DFT results

With GLLB-SC, we obtain for ZnO (F-43m, cubic) (at 10 GPa) a hole effective mass mh* harmonically averaged over directions of 0.636 m₀. In experiments on ZnO (wurtzite, P63mc) at ambient pressure, the hole mass is 0.59 m_e.

With PBE, we obtain for Al3As2Sb (P3m1, trigonal) (+4.5% shear strain between [11-20] and [1-100]) a hole effective mass mh* harmonically averaged over directions of 0.216 m₀, a total energy per atom referenced to zero strain of 6.344 meV per atom and a τ_shear of 1.750 GPa.